1. Li5ScCl8 (lithium scandium chloride) in Cmmm, No. 65: r2SCAN + SOC magnitude of the valence-band spin splitting 0.00 meV, coefficient α of the SOC-induced valence-band spin splitting 0.00 eV Å, conduction band spin-splitting energy 0.00 meV, SOC-induced spin-splitting parameter α (conduction band) 0.00 eV Å
2. K2Mg[B6O7(OH)6]2·4H2O in P-1, No. 2: r2SCAN + SOC magnitude of the valence-band spin splitting 0.00 meV, coefficient α of the SOC-induced valence-band spin splitting 0.00 eV Å, conduction band spin-splitting energy 0.00 meV, SOC-induced spin-splitting parameter α (conduction band) 0.00 eV Å
3. YAg3Cl6 (yttrium silver chloride) in R-3, No. 148: r2SCAN + SOC magnitude of the valence-band spin splitting 0.00 meV, coefficient α of the SOC-induced valence-band spin splitting 0.00 eV Å, conduction band spin-splitting energy 0.00 meV, SOC-induced spin-splitting parameter α (conduction band) 0.00 eV Å
4. C13H15N3O3 in Cc: r2SCAN + SOC magnitude of the valence-band spin splitting 0.00 meV, conduction band spin-splitting energy 0.00 meV
5. Bi3InS6 (bismuth indium sulfide) in P2_1/m, No. 11: r2SCAN + SOC magnitude of the valence-band spin splitting 0.00 meV, coefficient α of the SOC-induced valence-band spin splitting 0.00 eV Å, conduction band spin-splitting energy 0.00 meV, SOC-induced spin-splitting parameter α (conduction band) 0.00 eV Å
6. Na2U2SiO8F2 in I4_1/amd, No. 141: r2SCAN + SOC magnitude of the valence-band spin splitting 0.00 meV, coefficient α of the SOC-induced valence-band spin splitting 0.00 eV Å, conduction band spin-splitting energy 0.00 meV, SOC-induced spin-splitting parameter α (conduction band) 0.00 eV Å
7. RhAsSe in P213: r2SCAN + SOC magnitude of the valence-band spin splitting 11 meV, conduction band spin-splitting energy 23 meV
8. C4H7LiO2 in P21/c: r2SCAN + SOC magnitude of the valence-band spin splitting 0.00 meV, coefficient α of the SOC-induced valence-band spin splitting 0.00 eV Å, conduction band spin-splitting energy 0.00 meV, SOC-induced spin-splitting parameter α (conduction band) 0.00 eV Å
9. CaYAgS3 (calcium yttrium silver sulfide) in Cmcm, No. 63: r2SCAN + SOC magnitude of the valence-band spin splitting 0.00 meV, coefficient α of the SOC-induced valence-band spin splitting 0.00 eV Å, conduction band spin-splitting energy 0.00 meV, SOC-induced spin-splitting parameter α (conduction band) 0.00 eV Å
10. Ti2Se9 (titanium selenide) in P-1, No. 2: r2SCAN + SOC magnitude of the valence-band spin splitting 0.00 meV, coefficient α of the SOC-induced valence-band spin splitting 0.00 eV Å, conduction band spin-splitting energy 0.00 meV, SOC-induced spin-splitting parameter α (conduction band) 0.00 eV Å
11. Cs2BaI2Cl2 in I4/mmm, No. 139: r2SCAN + SOC magnitude of the valence-band spin splitting 0.00 meV, coefficient α of the SOC-induced valence-band spin splitting 0.00 eV Å, conduction band spin-splitting energy 0.00 meV, SOC-induced spin-splitting parameter α (conduction band) 0.00 eV Å
12. CSO3ClF3 in P21/c: r2SCAN + SOC magnitude of the valence-band spin splitting 0.00 meV, coefficient α of the SOC-induced valence-band spin splitting 0.00 eV Å, conduction band spin-splitting energy 0.00 meV, SOC-induced spin-splitting parameter α (conduction band) 0.00 eV Å